Simulation summary

We ran r2SCAN on Ca5Sb2As6 [C2/m] and found that its total spin moment is 0.00 μB/formula unit.
When RuRh4Pd2Hg3Ga6 [Pmmm] is calculated with r2SCAN, the total spin moment is 0.00 μB/formula unit.
When FeCo3B4 [Pm] is calculated with r2SCAN (remark: the magnetic order is undecided), the total spin moment is 1.03 μB/formula unit.
When In3O [I4/mmm] is calculated with r2SCAN, the total spin moment is 0.00 μB/formula unit.
We ran HSEsol on CsPaTe3 [Pm-3m] and found that its total spin moment is 0.00 μB/formula unit.
We ran WC on VPd3 [Pm-3m] (remark: other calculations of this phase find no net moment) and found that its total spin moment is 1.27 μB/formula unit.
When BePtBr6 [Cm] is calculated with r2SCAN, the total spin moment is 0.00 μB/formula unit.
We ran PBE on Co2ZnAs [Fm-3m] (remark: another spin order may be lower) and found that its total spin moment is 1.37 μB/formula unit.
When Sr2AmRuO6 [P21/c] is calculated with r2SCAN, the total spin moment is 3.0 μB/formula unit.
We ran r2SCAN+rVV10 on GeNBr [P21] and found that its total spin moment is 0.00 μB/formula unit.
We ran optB88-vdW on PtNi3 [I4/mmm] and found that its total spin moment is 2.25 μB/formula unit.
We ran HSE06 on Li5CdO3 [P21/m] and found that its total spin moment is 0.00 μB/formula unit.
When VNbS4 [P21/c] is calculated with HSE06+D3(BJ) (remark: another spin order may be lower), the total spin moment is 2.01 μB/formula unit.
When K16PdTi15S40 [P1] is calculated with r2SCANh, the total spin moment is 0.00 μB/formula unit.
When Fe3N4 [Fd-3m] is calculated with LDA (remark: another spin order may be lower), the total spin moment is 2.79 μB/formula unit.
We ran HSE06 on CaBiMgTaO6 [Pc] and found that its total spin moment is 0.00 μB/formula unit.